{"compound": "LaScTe", "space_group": "P4/nmm", "method": "PBEsol", "volume of the unit cell [Å³]": 161.4, "number of atoms in the cell": 6}
{"compound": "Sn₃SiS₄Se₄", "space_group": "P2/m", "method": "PET-OMAD-S+D3(BJ) (machine-learned potential)", "remark": "doubtful: it relaxed to a cell whose proportions differ from the given one's by over 8%", "volume of the unit cell (12 atoms) [Å³]": 257.9}
{"compound": "AlCdCuS₃", "space_group": "Cm", "method": "LDA", "volume of the unit cell (12 atoms) [Å³]": 235.0}
{"compound": "titanite-type CaSi2O5", "space_group": "C2/c", "method": "r2SCAN", "volume of the unit cell [Å³]": 321.3, "number of atoms in the cell": 32}
{"compound": "IrYNa₂O₆", "space_group": "P2₁/c", "method": "r2SCAN", "volume of the unit cell (Z = 2) [Å³]": 251.0, "volume per atom [Å³]": 12.55}
{"compound": "C₁₅H₁₈N₄", "space_group": "P-1", "method": "r2SCAN+rVV10", "volume of the unit cell [Å³]": 630.5, "number of formula units Z": 2}
{"compound": "Nd7S6Cl9", "space_group": "P2/c", "method": "r2SCAN+rVV10", "volume of the unit cell (Z = 2) [Å³]": 1120, "volume per atom [Å³]": 25.45}
{"compound": "Ti₁₅Cu₈SbO₄₀", "space_group": "P1", "method": "HSE06", "volume of the unit cell (Z = 1) [Å³]": 683.5, "volume per atom [Å³]": 10.68}